Compound & Symmetry & Case & Functional & Result \\
\hline
tetragonal Mg$_{8}$Pd & I4/mmm & (100) slab, outermost layer Mg, subsurface 2 Mg & r2SCAN meta-GGA & shift of the outer Mg atoms toward the vacuum, relative to the slab midplane 0.18 Å \\
tetragonal Sm$_{5}$Tl$_{3}$ & I4/mcm & (100) slab, outermost layer Sm, subsurface Tl & r2SCAN meta-GGA & shift of the outer Sm atoms toward the vacuum, relative to the slab midplane -0.17 Å \\
cubic Cs$_{2}$CoF$_{6}$ & Fm$\bar{3}$m & (110) slab, outermost layer 2 F, subsurface Cs$_{2}$CoF$_{2}$ & r²SCAN+U & shift of the outer F atoms toward the vacuum, relative to the slab midplane -0.13 Å \\
orthorhombic Ba$_{4}$InIrO$_{8}$ & Cmmm & (111) slab, outermost layer O, subsurface 2 Ba & r2SCAN meta-GGA & shift of the outer O atoms toward the vacuum, relative to the slab midplane -0.13 Å \\
NaMg(SO4)F & C2/c & (110) surface, ending in O over NaSO & r2SCAN meta-GGA & shift of the outer O atoms toward the vacuum, relative to the slab midplane -0.22 Å \\
orthorhombic HfTi$_{2}$Mn & Immm & (010) slab, outermost layer HfTi$_{2}$Mn, subsurface HfTi$_{2}$Mn & r2SCAN meta-GGA & shift of the outer Hf atoms toward the vacuum, relative to the slab midplane -0.12 Å; shift of the outer Mn atoms toward the vacuum, relative to the slab midplane -0.33 Å; shift of the outer Ti atoms toward the vacuum, relative to the slab midplane 0.03 Å \\
YSc3O & P21/c & (001) surface, ending in Sc2O over YSc & r2SCAN meta-GGA & shift of the outer Sc atoms toward the vacuum, relative to the slab midplane -0.04 Å; shift of the outer O atoms toward the vacuum, relative to the slab midplane -0.17 Å \\
monoclinic La$_{4}$CuO$_{7}$ & C2/m & (20$\bar{1}$) slab, outermost layer O, subsurface La & r2SCAN meta-GGA & shift of the outer O atoms toward the vacuum, relative to the slab midplane -0.13 Å \\
orthorhombic PrMnB$_{4}$ & Pbam & (110) slab, outermost layer PrB, subsurface B & r2SCAN meta-GGA & shift of the outer B atoms toward the vacuum, relative to the slab midplane -0.19 Å; shift of the outer Pr atoms toward the vacuum, relative to the slab midplane 0.05 Å \\
tetragonal YCuOTe & P4/nmm & (102) slab, outermost layer CuO, subsurface Te & r2SCAN meta-GGA & shift of the outer O atoms toward the vacuum, relative to the slab midplane -0.16 Å; shift of the outer Cu atoms toward the vacuum, relative to the slab midplane -0.84 Å \\
trigonal Pb$_{2}$Bi$_{2}$Te$_{5}$ & P$\bar{3}$m1 & (10$\bar{1}$0) slab, outermost layer a half-occupied layer of Pb$_{2}$Te, subsurface BiTe$_{2}$ & r²SCAN+rVV10 & shift of the outer Te atoms toward the vacuum, relative to the slab midplane -0.02 Å \\
orthorhombic BaSrSnSe$_{4}$ & Ama2 & (010) slab, outermost layer a half-occupied layer of Ba, subsurface Se & r²SCAN+rVV10 & shift of the outer Ba atoms toward the vacuum, relative to the slab midplane -0.45 Å \\
W2MnB2 & P4/mbm & (201) surface, ending in B over W & r2SCAN meta-GGA & shift of the outer B atoms toward the vacuum, relative to the slab midplane -0.07 Å \\
Y2Ru3Ir & P63/mmc & (10-11) surface, ending in half a plane of Ir over YRu & r2SCAN meta-GGA & shift of the outer Ir atoms toward the vacuum, relative to the slab midplane -0.38 Å \\
Sr3Pd3Zn & Cmcm & (100) surface, ending in Sr3Pd3Zn over Sr3Pd3Zn & r2SCAN meta-GGA & shift of the outer Zn atoms toward the vacuum, relative to the slab midplane -0.24 Å \\
SrMgSbF & P4/nmm & (101) surface, ending in Sr over MgF & r2SCAN meta-GGA & shift of the outer Sr atoms toward the vacuum, relative to the slab midplane -0.45 Å \\
orthorhombic SrMgAu & Pnma & (100) slab, outermost layer Sr, subsurface Mg & r2SCAN meta-GGA & shift of the outer Sr atoms toward the vacuum, relative to the slab midplane -0.06 Å \\
hexagonal NaNbS$_{2}$ & P6$_{3}$/mmc & (10$\bar{1}$0) slab, outermost layer a half-occupied layer of NaNb, subsurface S & r2SCAN meta-GGA & shift of the outer Na atoms toward the vacuum, relative to the slab midplane -0.03 Å; shift of the outer Nb atoms toward the vacuum, relative to the slab midplane -0.28 Å \\
Ba2Ni5Ge4 & C2/m & (100) surface, ending in Ba over Ni & r2SCAN meta-GGA & shift of the outer Ba atoms toward the vacuum, relative to the slab midplane -0.06 Å \\
monoclinic In$_{4}$Se$_{3}$S$_{2}$ & C2/m & (100) slab, outermost layer a half-occupied layer of Se, subsurface In & r²SCAN+rVV10 & shift of the outer Se atoms toward the vacuum, relative to the slab midplane -0.13 Å \\
tetragonal ZrNi$_{4}$As$_{2}$ & P4$_{2}$/mnm & (100) slab, outermost layer As, subsurface Ni & r2SCAN meta-GGA & shift of the outer As atoms toward the vacuum, relative to the slab midplane 0.03 Å \\
tetragonal ordered Ba$_{0.25}$Sr$_{0.75}$S & P4/mmm & (110) slab, outermost layer BaSr$_{3}$S$_{4}$, subsurface BaSr$_{3}$S$_{4}$ & r²SCAN+rVV10 & shift of the outer Ba atoms toward the vacuum, relative to the slab midplane 0.19 Å; shift of the outer Sr atoms toward the vacuum, relative to the slab midplane -0.16 Å \\
wurtzite BeO & - & (11$\bar{2}$0) slab, outermost layer BeO, subsurface BeO & r2SCAN meta-GGA & shift of the outer Be atoms toward the vacuum, relative to the slab midplane -0.21 Å; shift of the outer O atoms toward the vacuum, relative to the slab midplane -0.03 Å \\
BaCrS2 & P4/nmm & (101) surface, ending in Ba over S & r2SCAN meta-GGA & shift of the outer Ba atoms toward the vacuum, relative to the slab midplane -0.51 Å \\
tetragonal Co$_{2}$RhPt & P4/mmm & (111) slab, outermost layer Co$_{2}$RhPt, subsurface Co$_{2}$RhPt & r2SCAN meta-GGA & shift of the outer Co atoms toward the vacuum, relative to the slab midplane -0.12 Å; shift of the outer Rh atoms toward the vacuum, relative to the slab midplane -0.05 Å; shift of the outer Pt atoms toward the vacuum, relative to the slab midplane 0.04 Å \\
orthorhombic UTeS & Pnma & (100) slab, outermost layer Te, subsurface S & r2SCAN meta-GGA & shift of the outer Te atoms toward the vacuum, relative to the slab midplane -0.02 Å \\
monoclinic CuC$_{4}$ONH$_{7}$Cl & C2/m & (010) slab, outermost layer 2 H, subsurface Cl & r²SCAN+rVV10 & shift of the outer H atoms toward the vacuum, relative to the slab midplane 0.04 Å \\
tetragonal LiLaBi$_{2}$ & P4/nmm & (100) slab, outermost layer LiLaBi$_{2}$, subsurface LiLaBi$_{2}$ & r²SCAN+rVV10 & shift of the outer Li atoms toward the vacuum, relative to the slab midplane -0.16 Å; shift of the outer La atoms toward the vacuum, relative to the slab midplane -0.30 Å; shift of the outer Bi atoms toward the vacuum, relative to the slab midplane 0.04 Å \\
Rb2PtS2 & Immm & (010) surface, ending in S over Rb2Pt & r²SCAN+rVV10 & shift of the outer S atoms toward the vacuum, relative to the slab midplane -0.15 Å \\
tetragonal SrAg$_{2}$Ge$_{2}$ & I4/mmm & (112) slab, outermost layer Ge, subsurface SrAg$_{2}$ & r2SCAN meta-GGA & shift of the outer Ge atoms toward the vacuum, relative to the slab midplane 0.16 Å \\
orthorhombic Sc$_{2}$ZrN$_{3}$ & Immm & (011) slab, outermost layer a half-occupied layer of Zr, subsurface N & r2SCAN meta-GGA & shift of the outer Zr atoms toward the vacuum, relative to the slab midplane -0.14 Å \\
double perovskite La$_{2}$MgTiO$_{6}$ & - & (10$\bar{1}$) slab, outermost layer O, subsurface O and O & r2SCAN meta-GGA & shift of the outer O atoms toward the vacuum, relative to the slab midplane -0.30 Å \\